Calculated properties

[r2SCAN + SOC] K4PbF6 [R-3c], holes (remark: The holes are so heavy that they may hop rather than move in bands, which the calculation assumes): absolute Seebeck coefficient S(T = 300 K) at doping level N = 1e+18 cm⁻³ = 746 μV/K, absolute Seebeck coefficient S(T = 300 K) at doping level N = 1e+19 cm⁻³ = 548 μV/K, absolute Seebeck coefficient S(T = 300 K) at doping level N = 1e+20 cm⁻³ = 351 μV/K, absolute Seebeck coefficient S(T = 300 K) at doping level N = 1e+21 cm⁻³ = 164 μV/K